triclinic WO₃ (P1̄) by r²SCAN => conventional cell volume (32 atoms) 428.2 Å³
Sn3C2Ge (I-4m2) by LDA => conventional cell volume 228.3 Å³, number of atoms in the cell 12
tetragonal SiS₂ (I4̄2d) by PET-OMAD-S (machine-learned potential) => conventional cell volume 261.2 Å³, number of formula units Z 4, volume per atom 21.77 Å³
tetradymite-type Sb₂SeTe₂ by LDA => conventional cell volume (hexagonal axes) 431.7 Å³, number of formula units Z 3
V3WNi2C (Fd-3m) by GGA-PBE => conventional cell volume (Z = 16) 1352 Å³
Pb₂SeTe (Fd3̄m) by GGA-PBEsol => conventional cell volume 1972 Å³, number of formula units Z 16, volume per atom 30.82 Å³
Rh₃InBi₂ (P6/mmm) by rev-vdW-DF2 => conventional cell volume 126.5 Å³, number of atoms in the cell 6
cubic CdSe (F4̄3m) by bond-order (force field) => conventional cell volume 220.8 Å³, number of formula units Z 4
Cs₃AlF₆ (Fm3̄m) by SCAN+rVV10 => conventional cell volume (Z = 4) 773.0 Å³, volume per atom 19.33 Å³
RuPtAl₂ (P4/mmm) by GGA-PBEsol => conventional cell volume 54.10 Å³, number of atoms in the cell 4
Ti₂Nb₂CN₃ (Amm2) by r²SCAN => conventional cell volume 168.4 Å³, number of atoms in the cell 16
Mn5Si3-type Zr₅Si₃ by PET-OMat-S (machine-learned potential) => conventional cell volume 309.7 Å³, number of atoms in the cell 16, volume per atom 19.35 Å³
CoPd₃ (P6₃/mmc) by r²SCAN => conventional cell volume 114.0 Å³, number of atoms in the cell 8
LiTaO3 (Pnma) by GGA-PBEsol => conventional cell volume (Z = 4) 201.9 Å³
Pt₄CoZn₃ (Fmmm) by GGA-PBEsol (remark: doubtful: it relaxed to a cell whose proportions differ from the given one's by over 8%) => conventional cell volume 439.4 Å³, number of formula units Z 4
Cu₂NiCrO₄ (P2/m) by r2SCAN+U => conventional cell volume 86.40 Å³, number of formula units Z 1